crystal  symmetry  method  result
ZnIrMo3  #65  DFT (r2SCAN)  unit cell volume (20 atoms) 298.0 Å³; volume per atom 14.90 Å³
silver metavanadate (AgVO3)  #148  DFT (r2SCAN)  unit cell volume (hexagonal axes) 356.1 Å³; number of formula units Z 6
Zn5CdTe6  #25  PET-OMAD-S (machine-learned potential)  unit cell volume 347.7 Å³; number of atoms in the cell 12
Rh3Ni3MnTa  #38  BEEF-vdW  unit cell volume (Z = 2) 214.8 Å³; volume per atom 13.42 Å³
ZnAg2SiO4  #82  AM05  unit cell volume (16 atoms) 205.2 Å³; volume per atom 12.82 Å³
Al6ZnPd  #47  DFT-PBE  unit cell volume 126.5 Å³; number of atoms in the cell 8
Al4Ga3P6As  #160  DFT-PBEsol  unit cell volume (hexagonal axes) 867.8 Å³; number of formula units Z 3; volume per atom 20.66 Å³
VSn3S2Se6  #156  rev-vdW-DF2  unit cell volume 287.2 Å³; number of atoms in the cell 12
Mg3SeTe2  #156  DFT (LDA)  unit cell volume 183.3 Å³; number of formula units Z 1
AlBiO3  #167  hybrid DFT (HSE06)  unit cell volume (hexagonal axes, Z = 6) 320.1 Å³
AgY4La  #123  optB86b-vdW  unit cell volume 177.1 Å³; number of formula units Z 1
VTi3Li2O8  #186  PBE+U  unit cell volume 299.6 Å³; number of formula units Z 2